Task: estimate the HSE06 hybrid DFT result for SrGa2P2 (R-3m).
Answer: formation enthalpy -0.8 eV per atom

Q: What does r2SCAN meta-GGA give for ordered Ta0.5Nb0.5Cr2 (F-43m)?
A: The absorption cross section per unit volume of a small sphere in water from 400 to 700 nm is 8.0 μm²/μm³ and the absorption cross section per unit volume of a small sphere in water from 700 to 1350 nm is 2.5 μm²/μm³.

Task: estimate the r2SCAN with HSE06 band edges result for Ni substituting for Ag in Ag3BO3 (R-3c).
Answer: number of unpaired spins in charge state +1 2 and number of unpaired spins in charge state 0 1

Task: estimate the r2SCAN+U+rVV10 shifted to the HSE06 gap result for SnNiBr6 (P-31c).
Answer: zero-frequency electronic refractive index 2.10, ε∞ 4.40, RI at 589 nm 2.20, long-wavelength birefringence 0.040, birefringence Δn at 589 nm 0.046 and reciprocal dispersive power 12